First-principles data

Crystal; Space group; System; Functional; Remark; Result
La6Pt2C; P21/c; -; r2SCAN; -; "energy above hull 24 meV/atom; cohesive energy 5.40 eV/atom; states at Fermi level 0.97 per eV per atom; unenhanced Sommerfeld coefficient 20.43 mJ/(mol K²); density 7.85 g/cm³; formation energy with spin-orbit coupling -0.660 eV/atom"
InNbTaC; P-6m2; -; r2SCAN; -; "energy above hull 27 meV/atom; cohesive energy 6.60 eV/atom; states at Fermi level 0.40 per eV per atom; unenhanced Sommerfeld coefficient 3.80 mJ/(mol K²); density 10.62 g/cm³; formation energy with spin-orbit coupling -0.500 eV/atom"
BaVO2(PO4); P21/c; -; r2SCAN; -; "isochoric heat capacity (50 K) 30.6 J/(mol K); isochoric heat capacity (100 K) 69.3 J/(mol K); isochoric heat capacity (200 K) 122.4 J/(mol K); isochoric heat capacity (298 K) 154.8 J/(mol K); isochoric heat capacity (600 K) 198.0 J/(mol K); isochoric heat capacity (1000 K) 214.2 J/(mol K)"
NbScAs; Pnma; -; r2SCAN; -; "energy above hull 60 meV/atom; cohesive energy 5.45 eV/atom; states at Fermi level 0.41 per eV per atom; unenhanced Sommerfeld coefficient 2.94 mJ/(mol K²); density 6.43 g/cm³"
ZnCu6NiSr2; C2/m; -; r2SCAN; -; "energy above hull 68 meV/atom; cohesive energy 3.34 eV/atom; states at Fermi level 0.45 per eV per atom; unenhanced Sommerfeld coefficient 10.5 mJ/(mol K²); density 6.22 g/cm³"
Ga2PtCa; Cmcm; -; r2SCAN; -; "vibrational entropy (50 K) 18.8 J/(mol K); vibrational entropy (100 K) 56.8 J/(mol K); vibrational entropy (200 K) 114.0 J/(mol K); vibrational entropy (298 K) 151.6 J/(mol K); vibrational entropy (600 K) 219.6 J/(mol K); vibrational entropy (1000 K) 270.4 J/(mol K)"
MnP-type palladium monosilicide (PdSi); -; uniaxial strain ε = +0.75% along [010]; PBEsol+DMFT; -; electronic heat capacity coefficient γ 1.088 mJ/(mol K²)
SnCoMg14; P-6m2; -; r2SCAN; -; "energy above hull 92 meV/atom; cohesive energy 1.95 eV/atom; states at Fermi level 0.36 per eV per atom; unenhanced Sommerfeld coefficient 13.8 mJ/(mol K²); density 2.51 g/cm³; formation energy with spin-orbit coupling 0.043 eV/atom"
Au2MgSr; R-3m; -; r2SCAN; -; "energy above hull 17 meV/atom; cohesive energy 3.30 eV/atom; states at Fermi level 0.41 per eV per atom; unenhanced Sommerfeld coefficient 3.88 mJ/(mol K²); density 8.47 g/cm³; formation energy with spin-orbit coupling -0.712 eV/atom"
a-Ge–Sb–Te–Se (20 at.% Ge, 38 at.% Sb, 23 at.% Te and 19 at.% Se); -; -; r2SCAN+rVV10; a learned potential made the glass; "vibrational entropy at 300 K 5.52 k_B per atom; zero-point energy 20.9 meV/atom"
Hf2Zn3Ga3; Pmmm; -; r2SCAN; -; "energy above hull 0.0 meV/atom; cohesive energy 3.62 eV/atom; states at Fermi level 0.24 per eV per atom; unenhanced Sommerfeld coefficient 4.48 mJ/(mol K²); density 9.86 g/cm³; formation energy with spin-orbit coupling -0.415 eV/atom"
AlFeSc; Imma; -; r2SCAN; -; "energy above hull 4 meV/atom; cohesive energy 4.46 eV/atom; states at Fermi level 0.69 per eV per atom; unenhanced Sommerfeld coefficient 4.86 mJ/(mol K²); density 4.37 g/cm³"